Calculated properties

| Formula | Symmetry | Method | Result |
|---|---|---|---|
| Zr3B4 | Immm, no. 71 | PET-OMAD-S (machine-learned potential) | cell volume 165.1 Å³; number of formula units Z 2 |
| TiSrBaS4 | P2_1/m, no. 11 | r²SCAN | cell volume (14 atoms) 383.3 Å³ |
| GaAuF5 | P4/n, no. 85 | rVV10 | cell volume (14 atoms) 206.1 Å³; volume per atom 14.72 Å³ |
| Ni6PtCo | Pmm2, no. 25 | PET-OMat-S (machine-learned potential) | cell volume (8 atoms) 92.00 Å³; volume per atom 11.50 Å³ |
| Pb2Cd2SSe3 | Pm | MACE-MPA-0 (machine-learned potential) | cell volume 207.9 Å³; number of atoms in the cell 8 |
| SrSiF6 | P4_2/mcm, no. 132 | r²SCAN | cell volume (Z = 2) 200.6 Å³; volume per atom 12.54 Å³ |
| ordered Rb0.5Na0.5TaO3 | Fm-3m, no. 225 | MACE-MPA-0+D3(BJ) (machine-learned potential) | cell volume 515.2 Å³; number of atoms in the cell 40 |
| MgSr3N | Pm-3m, no. 221 | r2SCAN+D3(BJ) | cell volume (5 atoms) 151.9 Å³; volume per atom 30.37 Å³ |
| Zn5Au2Pd | I4/mmm, no. 139 | r²SCAN | cell volume 237.6 Å³; number of atoms in the cell 16 |
| CdCsP | P6_3/mmc, no. 194 | HSE06 | cell volume (Z = 2) 197.5 Å³ |
| AgLiB2Si2 | P-3m1, no. 164 | SCAN | cell volume 80.67 Å³; number of formula units Z 1 |
| ordered AlTeBr0.5I0.5 | Cm, no. 8 | rVV10 | cell volume 416.2 Å³; number of atoms in the cell 12; volume per atom 34.68 Å³ |
| Zn8Ta | I4/mmm, no. 139 | r²SCAN | cell volume 259.4 Å³; number of formula units Z 2 |
| Zn2Sr | I4_1/amd, no. 141 | BLYP | cell volume 330.1 Å³; number of atoms in the cell 12; volume per atom 27.51 Å³ |
| In2Mg6O | P4/mmm, no. 123 | PBEsol | cell volume (9 atoms) 171.0 Å³ |
| MgCa2O3 | P-3m1, no. 164 | r²SCAN | cell volume (Z = 1) 73.50 Å³ |